Computed values

Crystal; Space group; Functional; Result
At3 Mo1; P63/mcm; r2SCAN with spin–orbit coupling; orbital moments (spins along c, Mo) 0.233 μB
Co1 Cu1 Rh1 Ti1; Pmmm; r2SCAN with spin–orbit coupling; "orbital moments (spins along b, Co) 0.060 μB; orbital moments (spins along b, Rh) 0.015 μB; orbital moments (spins along c, Ti) -0.005 μB; orbital moments (spins along c, Co) 0.065 μB; orbital moments (spins along c, Rh) 0.016 μB"